At the HSEsol level, monoclinic Rb₃Nb₂AsSe₁₁ (space group Cc) shows a volume of the conventional unit cell (68 atoms) of 1977 Å³ and a volume per atom of 29.07 Å³.
At the HSE06 level, hexagonal intermetallic Ti₃Co₂In₃ (space group P6̄2m) shows a cell volume (8 atoms) of 129.9 Å³ and a volume per atom of 16.24 Å³.
According to MEAM (force field), tetragonal intermetallic Mn₃Co₇ (space group P4/mmm) (remark: not the ground state) has a unit cell volume of 112.8 Å³ and a number of formula units Z of 1.
At the PBE+D3(BJ) level, VSnSe4 (space group P2/m) shows a unit-cell volume of 134.3 Å³ and a number of formula units Z of 1.
According to rigid-ion Morse (force field), rhombohedral scandium aluminum oxide ScAlO₃ (space group R32) has a unit-cell volume (hexagonal axes, 30 atoms) of 303.0 Å³ and a volume per atom of 10.10 Å³.
At the r2SCAN level, orthorhombic strontium magnesium silicide SrMgSi (space group Pnma) shows a conventional cell volume (12 atoms) of 304.0 Å³.
According to PBE+D3(BJ), 3R-WS₂ has a cell volume V (hexagonal axes) of 156.3 Å³ and a number of atoms in the cell of 9.
At the PET-OMat-S (machine-learned potential) level, hexagonal lanthanum nitride La₂N (space group P6₃mc) shows a unit cell volume of 158.9 Å³ and a number of formula units Z of 2.
According to PBEsol, hexagonal Cr₂GeN (space group P6₃/mmc) has a unit cell volume (8 atoms) of 86.45 Å³.
According to r2SCAN, tetragonal intermetallic Dy₃Ga₂ (space group I4/mcm) has a volume of the unit cell (80 atoms) of 1984 Å³.
At the r2SCAN+U level, trigonal rubidium cerium nickel fluoride RbCeNiF₆ (space group P3̄1c) shows a cell volume V of 344.7 Å³, a number of atoms in the cell of 18 and a volume per atom of 19.15 Å³.
At the PBEsol level, rhombohedral indium aluminum zinc oxide InAlZnO₄ (space group R3m) shows a cell volume V (hexagonal axes, 21 atoms) of 236.0 Å³.
According to r2SCAN, MgAuF6 (space group R-3) has a volume of the conventional unit cell (hexagonal axes, 24 atoms) of 304.6 Å³.
At the HSE06 level, tetragonal intermetallic Mg₂RhAu₄ (space group I4/mmm) shows a conventional cell volume (Z = 2) of 253.6 Å³ and a volume per atom of 18.11 Å³.
At the vdW-DF-cx level, rhombohedral Sn₂SSe (space group R3̄m) shows a conventional cell volume (hexagonal axes, 12 atoms) of 313.0 Å³ and a volume per atom of 26.08 Å³.
At the PBE level, ZnIn2Se4 (space group Fd-3m) shows a conventional cell volume of 1445 Å³, a number of formula units Z of 8 and a volume per atom of 25.81 Å³.
According to LDA, NiGe (space group P63/mmc) has a unit cell volume of 53.01 Å³ and a number of formula units Z of 2.
According to PET-OMat-S (machine-learned potential), tetragonal intermetallic Ir₃Zn (space group I4/mmm) has a unit cell volume of 114.6 Å³ and a number of formula units Z of 2.
According to PET-OMat-S (machine-learned potential), trigonal indium gallium nitride In₃GaN₄ (space group P3m1) has a conventional cell volume of 120.2 Å³ and a number of formula units Z of 1.
At the r2SCAN+rVV10 level, beta-PbF₂ shows a unit cell volume of 204.6 Å³ and a number of atoms in the cell of 12.
At the PBEsol level, monoclinic intermetallic W₃Mo₅ (space group C2/m) shows a unit cell volume of 247.0 Å³ and a number of formula units Z of 2.
According to r2SCAN+rVV10, rhombohedral NbHTe₂ (space group R3m) has a cell volume (hexagonal axes) of 247.2 Å³ and a number of atoms in the cell of 12.
At the AM05 level, cubic intermetallic W₃Fe (space group Fm3̄m) (remark: not the ground state) shows a unit cell volume (Z = 4) of 232.4 Å³.
According to N12-SX, hexagonal niobium sulfide NbS (space group P6̄m2) has a volume of the unit cell of 30.22 Å³ and a number of formula units Z of 1.
According to MACE-MPA-0 (machine-learned potential), Li2ZrWO6 (space group P4/m) has a unit cell volume (Z = 1) of 122.3 Å³.
At the PBEsol level, tetragonal BaSrTa₂N₂O₄ (space group I4mm) shows a unit cell volume of 271.6 Å³ and a number of formula units Z of 2.
According to PBEsol, ScAl3Ir2CoNi (space group Cm) has a cell volume (Z = 2) of 213.4 Å³ and a volume per atom of 13.33 Å³.
At the r2SCAN+rVV10 level, cubic thorium arsenide ThAs (space group Fm3̄m) shows a cell volume V of 215.2 Å³ and a number of atoms in the cell of 8.
At the r2SCAN+rVV10 level, NbSbO4 (space group Pna21) shows a conventional cell volume of 320.6 Å³, a number of atoms in the cell of 24 and a volume per atom of 13.36 Å³.
At the r2SCAN+rVV10 level, monoclinic copper tin oxide Cu₃SnO₅ (space group Cm) shows a cell volume (Z = 2) of 204.7 Å³.
According to PBEsol, trigonal TaPb₂CGe₂ (space group P3m1) has a unit cell volume (6 atoms) of 134.1 Å³.
At the r2SCAN level, rhombohedral CaCN₂ (space group R3̄m) shows a cell volume (hexagonal axes, 12 atoms) of 174.7 Å³.